Simulation summary

We ran r2SCAN+rVV10 with HSE06 band edges on the point defect As$_{\mathrm{S}}$ in As1 F1 S1 (P2$_1$/m) and found that its zero phonon line (electron capture at charge 0) is 1.32 eV, its relaxation energy (electron capture at charge 0) is 0.40 eV, its mean phonon energy (electron capture at charge 0) is 35 meV, its lower bound on the Huang Rhys factor (electron capture at charge 0) is 11.4, its classical barrier to nonradiative capture (electron capture at charge 0) is 0.53 eV and its emission peak if radiative (electron capture at charge 0) is 0.92 eV.
We ran r²SCAN on Ga6 Rh1 Sr2 (P$\bar{3}$m1) and found that its field gradient Vzz (Sr) is 1.93 ×10²¹ V/m², its field gradient's asymmetry (Sr) is 0.00, its quadrupole coupling size (Sr) is 14.2 MHz, its highest NQR line (Sr) is 2.37 MHz, its field gradient Vzz (Rh) is -2.06 ×10²¹ V/m² and its field gradient's asymmetry (Rh) is 0.00.